DFT results

We ran AMSET (r²SCAN's bands fitted to HSE06's, with spin-orbit coupling) on LiI (lithium iodide) [No. 129] (temperature: 300, bands: hse06, carriers: holes, doping: 19) and found that its share of polar phonons in the pure crystal's scattering of holes at 300 K is 96 %, its rate at which polar phonons scatter holes in the pure crystal at 300 K is 105.0 per ps, its conductivity with 10¹⁹ holes per cm³ at 300 K by AMSET is 27 S/cm and its Seebeck coefficient with 10¹⁹ holes per cm³ at 300 K by AMSET is 241 μV/K. We ran AMSET (r²SCAN's bands fitted to HSE06's, with spin-orbit coupling) on BePdS2 [No. 131] (temperature: 300, bands: hse06, carriers: holes, doping: 19) and found that its share of polar phonons in the pure crystal's scattering of holes at 300 K is 98 %, its mobility with 10¹⁹ holes per cm³ at 300 K by AMSET is 64 cm²/(V s), its conductivity with 10¹⁹ holes per cm³ at 300 K by AMSET is 102 S/cm and its Seebeck coefficient with 10¹⁹ holes per cm³ at 300 K by AMSET is 309 μV/K.